ordered In0.5Ga0.5S [I4/mcm, no. 140] | PET-OMAD-S (machine-learned potential) | lowest q = 0 optical phonon frequency ν_opt (minus sign if imaginary) 30.73 cm⁻¹ | average linear thermal expansion coefficient at 300 K 14.87 ppm/K | α⊥c(300 K) 19.91 ppm/K | linear thermal expansivity along c at 300 K 4.802 ppm/K | Grüneisen parameter at 300 K 0.945 | isobaric heat capacity Cp at T = 300 K 46.60 J/(mol K)
glassy Si0.2C0.8 (ρ = 3.101 g/cm³) | r²SCAN+rVV10 (remark: a learned potential made the glass; the glass is under strong stress) | vibrational entropy at 300 K 0.811 k_B per atom | ZPE 142 meV per atom
Ca2Sr3Ba [Cmcm, no. 63] | r2SCAN | E above hull 78 meV per atom | cohesive energy per atom 1.86 eV atom⁻¹ | DOS at EF 0.62 per eV per atom | bare electronic specific heat coefficient γ 8.76 mJ/(mol K²) | volumetric mass density 2.50 g/cm3
amorphous B42Si30N21H7 at 2.657 g/cm³ | r²SCAN+rVV10 (remark: a learned potential made the glass) | vibrational entropy at 300 K 1.21 k_B per atom | ZPE 118 meV per atom